Simulation summary

Q: What does PBEsol give for AlB2-type ZrB2 (P6/mmm)?
A: The unit cell volume (Z = 1) is 30.15 Å³.

Task: estimate the r2SCAN+U result for NiMnO₂ (Pmma, orthorhombic).
Answer: unit cell volume (8 atoms) 80.40 Å³